tetragonal Ca₂TiPt₄Ga₃ (space group P4̄m2) by DFT-r2SCAN => compression modulus 121 GPa
orthorhombic Hf₃Rh₂Pd (space group Cmmm) by DFT-r2SCAN => reflectivity at 450 nm 28 %, reflectivity at 550 nm 47 %, reflectivity at 633 nm 59 %, reflectivity at 650 nm 60 %
LaNiBN (space group P4/nmm), neutral N vacancy, N-rich by DFT-r2SCAN => formation energy before geometry optimization 3.64 eV
monoclinic La₆As₅ (space group C2/m) by r²SCAN+rVV10 => volume dependence of the magnetic moment, ∂ln m/∂ln V -0.06, bulk modulus B 57.6 GPa
alpha-Ta2C (space group P-3m1) by the RPA on formation and cohesion (on r²SCAN's orbitals) => RPA energy of formation ΔEf -0.70 eV/atom, RPA cohesive energy 8.45 eV/atom; vs measured: formation enthalpy = -210 kJ/mol (298.15 K); Ta2C (hexagonal): cohesive energy = 8.58 eV per atom (atomization energy from thermochemical data at 298 K)
rhombohedral CoNi₃Ag₄ (space group R3m) by PBEsol+DMFT => largest long-lived d-shell local moment in the paramagnetic state 1.610 Bohr magnetons, max. d-shell μ_inst 1.867 Bohr magnetons
triclinic C₁₈H₂₈CoF₆O₆ (space group P1̄) by r²SCAN+rVV10 shifted to the HSE06 gap => refractive index n at 38° from [100] (λ = 589 nm) 1.49, index of refraction at 589 nm for light polarized 27° from the c-axis 1.60, refractive index n at 56° from [100] (λ = 589 nm) 1.66
monoclinic GaAl₂N₃ (space group Cc), N interstitial (Nᵢ) by r²SCAN with HSE06 band edges (remark: further charges may be stable) => number of unpaired electrons per defect of charge +3 0.00, number of unpaired electrons per defect of charge +2 1, number of unpaired electrons per defect of charge +1 2, number of unpaired electrons per defect of charge 0 1, number of unpaired electrons per defect of charge -1 0.00
rhombohedral CoNiRhIr (space group R3m) by r²SCAN + spin-orbit coupling => MAE per unit volume 3.62 MJ/m³, magnetocrystalline energy 0.57 meV per magnetic atom
triclinic C₁₇H₁₆Cl₂N₂ (space group P1̄) by r²SCAN+rVV10 => C 2p electron count per atom (filled states) 2.8, C 2p-band center vs. VBM (occupied states) -4.73 eV, H 1s electron count per atom (filled states) 0.7, H 1s-band center vs. VBM (occupied states) -5.34 eV, N 2p electron count per atom (filled states) 3.5, N 2p-band center vs. VBM (occupied states) -2.81 eV
monoclinic Zn₂TeSe (space group Cm), electrons as charge carriers by r²SCAN + spin-orbit coupling => maximum PF/τ at room temperature 1.4 ×10¹⁰ W/(m K² s), maximum PF/τ at 600 K 4.4 ×10¹⁰ W/(m K² s), maximum PF/τ at 900 K 12 ×10¹⁰ W/(m K² s)
hexagonal Eu₄OCl₆ (space group P6₃mc) by r²SCAN+rVV10 and HSE06 => clamped-ion dielectric permittivity ε(∞) 3.37, lattice contribution to the permittivity ε_latt 4.60, refractive index (RI) 1.84, birefringence 0.019, R (below Eg) 0.087, αel 28.1 Å³ per formula unit